SCAN predicts that Hf3Si2 (P4/mbm) has a unit cell dimension a of 6.977 Å and a unit-cell parameter c of 3.618 Å. Experiment gives Hf3Si2 (P4/mbm) a = 7 Å (U3Si2 type).

r²SCAN+U shifted to the HSE06 gap gives tavorite LiCo(SO$_{4}$)F a static refractive index n(0) of 1.61, a high-frequency dielectric constant of 2.61, a 589 nm refractive index of 1.63, a static electronic birefringence of 0.018, an optical anisotropy Δn (589 nm) of 0.019 and a ν$_{d}$ of 69.

r²SCAN gives Sc$_{2}$CuAl$_{3}$ (Pmm2) a volume of 17.6 A^3/atom.

MACE-MPA-0 (machine-learned potential) predicts that the Sc$_{2}$Pt$_{5}$Zn(100) surface (Pbam) (8.3 Å thick) has a surface formation energy of 1.80 J m-2.

r²SCAN predicts that Na$_{2}$Nb$_{4}$O$_{11}$ (R$\bar{3}$c) has an electron effective mass for density of states calculations of 6.5 mₑ, an effective density of states for electrons at room temperature of 4.1e+20 per cm³, an energy offset of the second conduction band from the first of 0.00 eV, a m$_{h}$* of 2.7 mₑ, an effective hole mass for density of states calculations of 4.5 mₑ and an effective density of states at the valence band edge at room temperature of 2.4e+20 per cm³.

HSE06 gives NaC$_{2}$N$_{3}$ (P2$_{1}$/c) a calculated bandgap of 4.79 eV.

r²SCAN predicts that FrAg$_{2}$CuTe$_{2}$ (C2/m) (remark: doubtful: it relaxed to a cell whose proportions differ from the given one's by over 8%) has a bulk elastic modulus of 13 GPa.

r²SCAN gives ordered Al$_{0.25}$Ga$_{0.75}$P$_{0.25}$As$_{0.5}$Sb$_{0.25}$ (P1) a volume of 23.6 A^3/atom.

r²SCAN+U predicts that Rb2NaUCl8 (P2/m) has an electron band mass of 24.00 mₑ.

PET-OMat-S (machine-learned potential) predicts that ordered W$_{0.75}$Mo$_{0.25}$C (P$\bar{6}$m2) has a min. optical phonon freq. at Γ (imag. as negative) of 109.8 cm⁻¹.

r²SCAN predicts that the (211) surface of ScB4 (P4/mbm) has a surface formation energy of 1.91 J m-2.

HSE06 with spin–orbit coupling predicts that p-type transport in SrHfTeO$_{6}$ (P$\bar{3}$1c) has a S (300 K, doping 1e+18 cm⁻³) of 715 uV/K, a S (300 K, doping 1e+19 cm⁻³) of 516 uV/K, a S (300 K, doping 1e+20 cm⁻³) of 320 uV/K and a S (300 K, doping 1e+21 cm⁻³) of 138 uV/K.

r²SCAN+U gives PuTcF$_{7}$ (P2$_{1}$) a site-projected magnetic moment of Pu of 4.36 μB and a site-projected magnetic moment of Tc of -1.69 μB.

r²SCAN+rVV10 gives glassy (Ta$_{2}$O$_{5}$)$_{0.37}$(SiO$_{2}$)$_{0.342}$(ZrO$_{2}$)$_{0.288}$ (remark: a learned potential made the glass) a harmonic vibrational heat capacity per unit mass at 500 K of 0.436 J/(g K) and a harmonic vibrational heat capacity per unit mass at 600 K of 0.455 J/(g K).

r²SCAN+rVV10 predicts that CsPb$_{2}$F$_{5}$ (I4/mmm) has an exfoliation energy of 25.5 meV/Å^2, a layer exfoliation energy (ΔE$_{exf}$) of 70 meV per atom and a single-layer ionisation potential of 5.49 eV.

vdW-DF-cx predicts that Ag$_{4}$La$_{3}$SbO$_{4}$S$_{4}$ (I4mm) (remark: doubtful: it includes the strain energy of another functional's geometry) has a formation energy per atom of -1.89 eV/atom.

r²SCAN predicts that the pyrite-type PtBi$_{2}$(100) surface (Pa$\bar{3}$) has a surface formation energy of 0.59 J m-2.

PBEsol predicts that Ni$_{2}$Ir$_{2}$Pt (I4/mmm) has a bulk elastic modulus of 299 GPa.

r²SCAN predicts that Ba2MgAg3In4 (P-4m2) has an elastic stiffness C11 of 63.6 GPa, an elastic stiffness C12 of 28.3 GPa, an elastic stiffness C13 of 41.3 GPa, an elastic stiffness C33 of 60.8 GPa, an elastic stiffness C44 of 21.1 GPa and an elastic stiffness C66 of 14.9 GPa.

r²SCAN gives LiGaSnSe$_{4}$ (I$\bar{4}$) an electron band mass of 0.27 mₑ.

r²SCAN+U predicts that CdMnPuO$_{6}$ (P$\bar{3}$1c) has a magnetization of 0.51 T.

r²SCAN predicts that Ti4TaPt5 (P4/mmm) has a size of the spin moment per titanium atom with spin-orbit interaction included of 0.59 μB.

r²SCAN predicts that the MgHf$_{2}$Pt$_{2}$(100) surface (P4/mbm) (half a layer of Mg termination above Pt) has a direction-averaged surface stress (tensile positive) of 0.7 N/m.

r²SCAN+rVV10 with HSE06 band edges predicts that P42/mnm MgF2(110) on Pnma YF3(010) has a valence band offset of the film with respect to the substrate of 0.118 eV and a conduction band offset of the film with respect to the substrate of -0.565 eV.